Calculated properties

Compound & Space group & Case & Theory & Remark & Result \\
\hline
IGZO & P2/m, No. 10 & tungsten–fluorine complex (W$_{\mathrm{In}}$–F$_{\mathrm{i}}$), ordered alloy structure & HSE06 hybrid DFT & - & total magnetization for charge state q = +2 0 μ_B; total magnetization for charge state q = +1 1 μ_B \\
La-Cu-In compound La$_{2}$Cu$_{3}$In$_{5}$ & Ibam, No. 72 & - & r2SCAN meta-GGA & - & atomic volume 22.7 Å^3/atom \\
Cr$_{0.25}$Bi$_{1.75}$Te$_{3}$ & R$\bar{3}$m, No. 166 & random substitutional alloy & r2SCAN+rVV10 & - & ΔE$_{mix}$ 9.5 meV per atom; interaction parameter Ω 0.217 eV per shared site; net spin magnetic moment per atom 0.15 Bohr magnetons per atom; crystallographic density D$_{x}$ 7.43 g/cm^3; departure of the cell volume from Vegard's law (positive if larger) 0.9 % \\
barium calcium chromium fluoride BaCaCrF$_{7}$ & P2/c, No. 13 & - & HSE06 hybrid DFT & - & maximum absolute local magnetic moment on Cr (atomic-sphere integration) 2.38 μ_B \\
yttrium scandate & Pmn2$_{1}$, No. 31 & - & DFT-LDA & doubtful: it includes the strain energy of another functional's geometry & formation energy referenced to the Pnma phases of Sc$_{2}$O$_{3}$ and Y$_{2}$O$_{3}$ 35.71 meV per atom \\
Be3MoN4 & P-43m & - & r2SCAN meta-GGA & - & calculated E$_{g}$ 2.94 eV \\
lithium zirconium germanide LiZrGe & P4/nmm, No. 129 & - & r2SCAN meta-GGA & - & incompressibility 81 GPa \\
lithium lanthanum sulfide LiLaS$_{2}$ & P2$_{1}$/c, No. 14 & - & r2SCAN meta-GGA & - & E_above_hull 0.0 meV per atom; cohesion energy 5.00 eV per atom; crystallographic density D$_{x}$ 3.97 g/cm^3 \\
Au-Ag-Zn compound AuAg$_{6}$Zn$_{2}$ & C2/m, No. 12 & - & HSE06 hybrid DFT & - & calculated E$_{g}$ 0.00 eV \\
Cd2GaSbS2 & Cmc21 & (190) surface & r2SCAN+rVV10 & - & γ$_{surf}$ 0.53 J m-2 \\
TiAl(101)/Ni$_{2}$B(101) stack & - & - & r2SCAN+rVV10 & this method failed its lab check & interfacial cleavage energy 4.55 J m-2; min(W$_{sep}$, 2γ_metal) 4.09 J m-2; contact angle θ 0 deg \\
rubidium lithium plutonium oxide Rb$_{3}$LiPu$_{2}$O$_{9}$ & P$\bar{3}$m1, No. 164 & - & r2SCAN shifted to the HSE06 gap & - & calculated excess of the optical onset over the energy gap 0.04 eV; energy at which direct absorption first reaches 10 per micrometre 3.09 eV; α$_{dir}$(589 nm) 0.00 per μm; maximum theoretical PV efficiency for a 0.5-micrometer-thick absorber (direct absorption only) 7.9 % \\
magnesium titanium nickel antimonide MgTiNi$_{2}$Sb$_{2}$ & I$\bar{4}$2d, No. 122 & - & r2SCAN meta-GGA & - & elastic stiffness constant C$_{11}$ 210 GPa; elastic stiffness constant C$_{12}$ 69.8 GPa; elastic stiffness constant C$_{13}$ 66.9 GPa; elastic stiffness constant C$_{33}$ 213 GPa; elastic stiffness constant C$_{44}$ 73.9 GPa; elastic stiffness constant C$_{66}$ 71.2 GPa \\
TiP$_{2}$S$_{6}$ & R3, No. 146 & - & rVV10 & - & harmonic average of the effective mass of holes over crystal directions 1.220 m₀; modulus of rigidity (Hill average) 14.65 GPa; polycrystalline Young's modulus (Hill) 36.28 GPa; elastic stiffness constant C$_{11}$ 70.15 GPa; elastic stiffness constant C$_{12}$ 20.79 GPa; elastic stiffness constant C$_{13}$ 3.16 GPa \\
gold aluminum selenide AuAlSe$_{2}$ & Ibam, No. 72 & silicon-on-aluminum substitution, in the growth regime where the defect forms most readily & r2SCAN+rVV10 with HSE06 band edges & - & ΔH$_{f}$ (E$_{F}$ = E$_{VBM}$ + E$_{g}$/2) 1.60 eV \\
manganese tantalum nitride MnTa$_{3}$N$_{4}$ & Cmcm, No. 63 & - & r2SCAN+rVV10 & - & maximum local moment m$_{max}$ 3.41 μ_B; saturation magnetic polarisation J$_{s}$ 0.00 T; magnitude of the spin polarisation of the Fermi-level density of states 0.00 %; energy of the lowest non-ferromagnetic order relative to the ferromagnetic state -38.9 meV per magnetic atom \\
cesium silver selenide CsAg$_{3}$Se$_{2}$ & C2/m, No. 12 & (100) face, slab thickness = 15.2 Å & HSE06 hybrid DFT & - & E$_{vac}$ − E$_{CBM}$ 3.27 eV \\
GaMoSbSe5 & P1 & - & r2SCAN+rVV10 & - & calculated minimum direct band gap 0.86 eV \\
Hf$_{2}$CS$_{2}$ & P$\bar{3}$m1, No. 164 & - & rev-vdW-DF2 & - & magnetic moment 0.00 Bohr magnetons per atom \\
NaSbSe2 & C2/c & on the lattice of NaSbS2 & MACE-MPA-0 (machine-learned potential) & - & modulus of rigidity (Hill average) 16.94 GPa; polycrystalline Young's modulus (Hill) 43.33 GPa; Poisson's ratio (Voigt–Reuss–Hill average) 0.279; longitudinal wave velocity of the polycrystalline aggregate 3.317 km/s; S-wave velocity of the polycrystalline material 1.837 km/s; θ$_{D}$ from elastic constants 208.3 K \\
Mn-Ga compound Mn$_{5}$Ga & Cmmm, No. 65 & - & PBEsol+SOC & - & DOS near E$_{F}$ (about ±0.2 eV) 1.004 states/eV per atom; largest atomic spin magnetic moment 2.626 μ_B; magnitude of the largest atomic orbital magnetic moment 0.006 μ_B \\
cesium niobium telluride Cs$_{2}$NbTe$_{3}$ & Cmcm, No. 63 & - & r2SCAN+rVV10 & - & E_above_hull 57 meV per atom; cohesion energy 3.58 eV per atom; crystallographic density D$_{x}$ 4.81 g/cm^3; DFT+SOC formation energy -0.938 eV per atom \\
scheelite-type terbium chromate(V) & - & gap: own, wavelength: 193, period: 100, width: 30, height: 150 & Meep, on r2SCAN+U & - & extinction ratio of the wire-grid polariser at a wavelength of 193 nm 38.4 dB; wire-grid transmission for the passed polarisation at 193 nm 25 % \\
TlHgIBr2 & P21/m & - & r2SCAN+rVV10 & - & mean Tl Bader volume 32.3 Å3; mean Hg Bader volume 25.1 Å3; mean I Bader volume 46.4 Å3; mean Br Bader volume 36.0 Å3 \\